Compound, Space group, Theory, Result
Mo2VKO8, No. 15, HSE06 hybrid DFT, sizes of the largest moments within atomic spheres (V) 1.50 μB
RuInF6, No. 148, HSE06 hybrid DFT, sizes of the largest moments within atomic spheres (Ru) 0.67 μB
InSrTl2I6, No. 146, HSE06 hybrid DFT, sizes of the largest moments within atomic spheres (In) 0.31 μB
C2H14Mn2N2O10P2, No. 1, HSE06 hybrid DFT, sizes of the largest moments within atomic spheres (Mn) 4.22 μB